{"formula": "ScCdNi4", "sg": "F-43m", "case": "uniaxial strain ε = +2% along [001]", "xc": "LDA", "calculated E_gap [eV]": 0.00}
{"formula": "MgNiSiO4", "sg": "Pnma", "case": "evaluated at temperature T = 300 K", "xc": "r²SCAN+U", "third-order force as a percentage of the second-order force for classical thermal displacements": 14, "percent of heat-carrying phonon scattering due to four-phonon processes": 4, "Wigner coherence term as a percentage of total κL": 4}